Simulation summary

* Ta2MoSi6 in No. 21: r²SCAN elastic tensor component C11 407 GPa, elastic tensor component C12 78.1 GPa, elastic tensor component C13 95.5 GPa, elastic tensor component C22 369 GPa, elastic tensor component C23 118 GPa, elastic tensor component C33 479 GPa
* Rb2(H3PO4)(SeO4) in No. 7, hole carriers: r2SCAN+SOC (remark: The holes are so heavy that they may hop rather than move in bands, which the calculation assumes) S (300 K, doping 1e+18 cm⁻³) 732 μV K⁻¹, S (300 K, doping 1e+19 cm⁻³) 534 μV K⁻¹, S (300 K, doping 1e+20 cm⁻³) 335 μV K⁻¹, S (300 K, doping 1e+21 cm⁻³) 137 μV K⁻¹